DFT results

Hf3Ti3N4O6 (Cm) was studied in r²SCAN, where its directionally averaged hole effective mass (harmonic mean) equals 1.509 mₑ.

Within GFN1-xTB (tight binding), w-boron nitride (-1.6% biaxial strain in the (11-20) plane) is found to have a directionally averaged hole effective mass (harmonic mean) of 0.991 mₑ, a strain energy of 9.895 meV/atom and a mean in-plane stress σ∥ (positive = tensile) of -17.23 GPa.

Within PBE+D3, AlIn2P2As (I-4m2) is found to have a directionally averaged hole effective mass (harmonic mean) of 0.152 mₑ.

Within TPSS, HgCsAs3O6 (R3) (+2% biaxial strain in the (0001) plane, other dimensions held) is found to have a directionally averaged hole effective mass (harmonic mean) of 0.965 mₑ.

Within GLLB-SC, Zn2Hg2S3Se (P3m1) is found to have a directionally averaged hole effective mass (harmonic mean) of 0.260 mₑ.

Within GGA-PBEsol, Cd2TeS (Cm) is found to have a directionally averaged hole effective mass (harmonic mean) of 0.197 mₑ, a G_VRH of 14.32 GPa, a Young's modulus (Voigt–Reuss–Hill average) of 39.13 GPa, a maximum phonon frequency at Γ (simulation cell) of 257.1 cm-1, a ΔE_mix vs. P63mc CdS and P63mc CdTe of 38.86 meV/atom and a ν (Hill average) of 0.366.

germania (Ima2) was studied in GGA-PBE (remark: doubtful), where its directionally averaged hole effective mass (harmonic mean) equals 4.669 mₑ.

Within rSCAN, hexagonal Na3Sb (P63/mmc) (+2% biaxial strain in the (0001) plane) is found to have a directionally averaged hole effective mass (harmonic mean) of 0.294 mₑ, a strain energy of 3.987 meV/atom and a mean in-plane stress σ∥ (positive = tensile) of 1.047 GPa.

HgNa2S2 (I4/mmm) was studied in GGA-PBE (remark: doubtful), where its directionally averaged hole effective mass (harmonic mean) equals 1.232 mₑ.

Within PBE+U, delafossite CuScO2 (R-3m) (remark: doubtful) is found to have a directionally averaged hole effective mass (harmonic mean) of 1.528 mₑ.

magnesium germanium nitride (R-3m) was studied in mBJ, where its directionally averaged hole effective mass (harmonic mean) equals 0.748 mₑ.

Within WC, rock-salt NaBr (Fm-3m) (-1.5% biaxial strain in the (110) plane) is found to have a directionally averaged hole effective mass (harmonic mean) of 0.994 mₑ.

Within GGA-PBEsol, Al2CS (R3m) (-3.6% biaxial strain in the (0001) plane, other dimensions held) (remark: doubtful) is found to have a directionally averaged hole effective mass (harmonic mean) of 0.524 mₑ.

calcium fluoride (Fm-3m) (-0.5% biaxial strain in the (001) plane) was studied in GGA-PBE (remark: doubtful), where its directionally averaged hole effective mass (harmonic mean) equals 2.017 mₑ.

Within LDA, calcite-type scandium borate (on the lattice of InBO3) (remark: doubtful) is found to have a directionally averaged hole effective mass (harmonic mean) of 1.673 mₑ.

Within r²SCAN, AlBP2 (P-4m2) (at 15 GPa) is found to have a directionally averaged hole effective mass (harmonic mean) of 0.315 mₑ.